{"formula": "NaY(CO3)2", "sg": "Pmc21", "xc": "DFT (r2SCAN)", "unit cell volume (Z = 2) [Å³]": 224.6}
{"formula": "tetragonal titanium monosulphide (TiS)", "sg": "#109", "xc": "DFT (r2SCAN)", "unit cell volume (8 atoms) [Å³]": 118.5}
{"formula": "ThPd3", "sg": "P63/mmc", "xc": "DFT (r2SCAN)", "unit cell volume (Z = 2) [Å³]": 148.6, "volume per atom [Å³]": 18.58}
{"formula": "orthorhombic MDH (Mg(OH)2)", "sg": "#31", "xc": "DFT (r2SCAN)", "unit cell volume (10 atoms) [Å³]": 76.70, "volume per atom [Å³]": 7.670}
{"formula": "trigonal In2AlAs3", "sg": "#156", "xc": "DFT (PBE)", "unit cell volume [Å³]": 164.9, "number of formula units Z": 1}
{"formula": "PtIn2", "sg": "Fm-3m", "xc": "DFT (PBEsol)", "unit cell volume (Z = 4) [Å³]": 258.9}
{"formula": "Zr2SnN", "sg": "P63/mmc", "xc": "DFT (r2SCAN)", "unit cell volume (Z = 2) [Å³]": 138.4}
{"formula": "KGaSnSe4", "sg": "I222", "xc": "LAK", "unit cell volume [Å³]": 453.0, "number of atoms in the cell": 14, "volume per atom [Å³]": 32.36}
{"formula": "trigonal Nb3CrC2N2", "sg": "#156", "xc": "PET-OMat-S (machine-learned potential)", "unit cell volume (8 atoms) [Å³]": 84.33, "volume per atom [Å³]": 10.54}
{"formula": "tetragonal Ir2Ni3", "sg": "#139", "xc": "DFT (PBEsol)", "unit cell volume [Å³]": 119.5, "number of atoms in the cell": 10}
{"formula": "monoclinic Sr2Al2O5", "sg": "#12", "xc": "DFT (PBEsol)", "unit cell volume [Å³]": 227.7, "number of formula units Z": 2}
{"formula": "stannite Ag2CdGeSe4", "sg": "I-42m", "xc": "hybrid DFT (HSE06)", "unit cell volume (Z = 2) [Å³]": 426.4}
{"formula": "orthorhombic NbRh", "sg": "#51", "xc": "r2SCAN+rVV10", "unit cell volume [Å³]": 62.36, "number of atoms in the cell": 4, "volume per atom [Å³]": 15.59}
{"formula": "cubic Al3GaSb4", "sg": "#215", "xc": "r2SCAN+rVV10", "unit cell volume [Å³]": 232.1, "number of formula units Z": 1, "volume per atom [Å³]": 29.02}
{"formula": "monoclinic Al4O4I3Br", "sg": "#8", "xc": "HSE06+D3(BJ)", "unit cell volume [Å³]": 437.1, "number of formula units Z": 2, "volume per atom [Å³]": 18.21}
{"formula": "trigonal Fr2KCl3", "sg": "#164", "xc": "DFT (r2SCAN)", "unit cell volume (Z = 2) [Å³]": 482.5}
{"formula": "monoclinic lithium zirconium oxide", "sg": "#15", "xc": "MACE-MPA-0 (a learned potential that was trained on PBE), at its own relaxed structure and not DFT's", "unit cell volume (Z = 4) [Å³]": 251.5, "volume per atom [Å³]": 10.48}
{"formula": "Cd3Zn2O5", "sg": "I4/mmm", "xc": "DFT (PBEsol)", "unit cell volume [Å³]": 235.2, "number of formula units Z": 2}
{"formula": "rhombohedral KRhS2", "sg": "#166", "xc": "DFT (PBEsol)", "unit cell volume (hexagonal axes, 12 atoms) [Å³]": 277.3}
{"formula": "α-cristobalite silicon(IV) oxide", "sg": "#92", "xc": "DFT (r2SCAN)", "unit cell volume (Z = 4) [Å³]": 171.9, "volume per atom [Å³]": 14.32}
{"formula": "rhombohedral Al2PAs", "sg": "#160", "xc": "DFT (r2SCAN)", "unit cell volume (hexagonal axes) [Å³]": 260.8, "number of formula units Z": 3}
{"formula": "orthorhombic Zr3Ru", "sg": "#71", "xc": "r2SCAN+D3(BJ)+SOC", "unit cell volume [Å³]": 158.0, "number of formula units Z": 2}
{"formula": "rhombohedral Ru3PtAl4", "sg": "#166", "xc": "DFT (r2SCAN)", "unit cell volume (hexagonal axes, Z = 3) [Å³]": 321.0}
{"formula": "orthorhombic FeCoAs", "sg": "#62", "xc": "DFT (r2SCAN)", "unit cell volume [Å³]": 152.4, "number of atoms in the cell": 12}
{"formula": "tetragonal Sc3Rh2In", "sg": "#123", "xc": "DFT (r2SCAN)", "unit cell volume (Z = 1) [Å³]": 111.7}
{"formula": "Mg3S2Se", "sg": "P3m1", "xc": "DFT (r2SCAN)", "unit cell volume [Å³]": 143.1, "number of formula units Z": 1}
{"formula": "rhombohedral Sr4N2HI", "sg": "#166", "xc": "PBE0+SOC", "unit cell volume (hexagonal axes, Z = 3) [Å³]": 559.2}
{"formula": "monoclinic CuAl6", "sg": "#12", "xc": "hybrid DFT (HSE06)", "unit cell volume [Å³]": 218.3, "number of formula units Z": 2}
{"formula": "hexagonal LaPdP", "sg": "#194", "xc": "DFT (r2SCAN)", "unit cell volume [Å³]": 126.8, "number of formula units Z": 2}
{"formula": "inverse Heusler Mn2CoAl", "xc": "DFT (PBEsol)", "remark": "doubtful", "unit cell volume (Z = 4) [Å³]": 179.9}
{"formula": "CdI2-type hafnium(IV) selenide", "xc": "r2SCAN+rVV10", "unit cell volume [Å³]": 75.64, "number of formula units Z": 1}
{"formula": "trigonal BaEu(OH)2Cl2", "sg": "#156", "xc": "DFT (r2SCAN)", "unit cell volume (Z = 1) [Å³]": 159.8, "volume per atom [Å³]": 19.97}